Calculated properties

compound & functional & spread of the superconducting gap over the Fermi surface in r2SCAN, with any correction for spin-orbit coupling [%] & London penetration depth without defects in r2SCAN, with any correction for spin-orbit coupling [nm] & coherence length without defects in r2SCAN, with any correction for spin-orbit coupling [nm] & product of λ and the phonons' mean square energy in r2SCAN, with any correction for spin-orbit coupling [meV²] & logarithmic mean energy of the phonons that couple [meV] \\
\hline
body-centered tetragonal indium & r2SCAN & 36 & 27 & 230 & 52 & 5.0 \\